{"formula": "Cs₆AlSb₃", "sg": "P2₁/m, #11", "xc": "DFT-r2SCAN", "conventional cell volume [Å³]": 907.6, "number of atoms in the cell": 20, "volume per atom [Å³]": 45.38}
{"formula": "Ga₅P₂As₃", "sg": "I4̄m2, #119", "xc": "DFT-r2SCAN", "volume of the unit cell [Å³]": 434.2, "number of formula units Z": 2}
{"formula": "ordered PdNiSi₀.₅Ge₁.₅", "sg": "Pm, #6", "xc": "DFT-PBEsol", "volume of the conventional unit cell [Å³]": 113.5, "number of atoms in the cell": 8}
{"formula": "rock-salt VH", "sg": "Fm-3m", "xc": "DFT-r2SCAN", "unit cell volume (Z = 4) [Å³]": 60.32}
{"formula": "BaMoO₃(SeO₃)", "sg": "P2₁/c, #14", "xc": "DFT-r2SCAN", "unit cell volume [Å³]": 536.0, "number of formula units Z": 4}
{"formula": "SrIrGe₃", "sg": "Fmm2, #42", "xc": "optB86b-vdW", "volume of the conventional unit cell (Z = 4) [Å³]": 412.0}
{"formula": "orthorhombic NiGe", "xc": "DFT-PBEsol", "volume of the unit cell (Z = 4) [Å³]": 104.8}
{"formula": "BN", "sg": "P6̄m2, #187", "xc": "vdW-DF-cx", "volume of the unit cell (Z = 2) [Å³]": 34.34}
{"formula": "Sr₂Mg(PO₄)₂", "sg": "P2₁/c, #14", "xc": "DFT-r2SCAN", "volume of the conventional unit cell (52 atoms) [Å³]": 689.5}
{"formula": "ordered Ga₀.₅Al₀.₅P₀.₅Sb₀.₅", "sg": "Pmm2, #25", "xc": "DFT-r2SCAN", "volume of the conventional unit cell [Å³]": 98.21, "number of atoms in the cell": 4}
{"formula": "GdCu₂", "sg": "P6/mmm, #191", "xc": "DFT-r2SCAN", "cell volume V [Å³]": 55.56, "number of atoms in the cell": 3}
{"formula": "pyrochlore La₂Hf₂O₇", "sg": "Fd3̄m, #227", "xc": "DFT-PBE", "unit-cell volume (Z = 8) [Å³]": 1271}
{"formula": "NbTiO4", "sg": "I-4m2", "xc": "DFT-PBEsol", "conventional cell volume (12 atoms) [Å³]": 145.6, "volume per atom [Å³]": 12.13}
{"formula": "CsYScThTe₂", "sg": "P4mm, #99", "xc": "DFT-r2SCAN", "unit cell volume [Å³]": 193.0, "number of formula units Z": 1}
{"formula": "Cd2InBiO6", "sg": "R3", "xc": "DFT-PBEsol", "conventional cell volume (hexagonal axes) [Å³]": 398.4, "number of formula units Z": 3, "volume per atom [Å³]": 13.28}
{"formula": "PdMg₃", "sg": "Pm3̄m, #221", "xc": "DFT-PBE", "unit cell volume [Å³]": 74.17, "number of atoms in the cell": 4}
{"formula": "SrNiSi", "sg": "P2₁3, #198", "xc": "SevenNet-0 (machine-learned potential)", "volume of the conventional unit cell [Å³]": 254.4, "number of formula units Z": 4}
{"formula": "BaInAl", "sg": "Pnma", "xc": "DFT-r2SCAN", "cell volume V [Å³]": 358.4, "number of atoms in the cell": 12, "volume per atom [Å³]": 29.87}
{"formula": "Ba₂CaS₃", "sg": "P3̄m1, #164", "xc": "rev-vdW-DF2", "unit cell volume (Z = 1) [Å³]": 175.7, "volume per atom [Å³]": 29.29}
{"formula": "Pa2Pd2Sn", "sg": "P4/mbm", "xc": "DFT-r2SCAN", "unit cell volume [Å³]": 220.7, "number of atoms in the cell": 10}
{"formula": "Hf₃Zr₃CoSb₂", "sg": "P6̄2m, #189", "xc": "DFT-r2SCAN", "cell volume V [Å³]": 187.4, "number of formula units Z": 1, "volume per atom [Å³]": 20.83}
{"formula": "Au₈Zn₃In₂", "sg": "Cmmm, #65", "xc": "DFT-r2SCAN", "cell volume [Å³]": 498.7, "number of atoms in the cell": 26}
{"formula": "Sr₂Ga₄Al₂O₁₁", "sg": "R3̄c, #167", "xc": "r2SCANh", "unit-cell volume (hexagonal axes, 114 atoms) [Å³]": 1466, "volume per atom [Å³]": 12.86}
{"formula": "ordered BeCdS₀.₅Te₁.₅", "sg": "Pmm2, #25", "xc": "PET-MAD-S 1.6 (machine-learned potential)", "cell volume V (8 atoms) [Å³]": 208.2}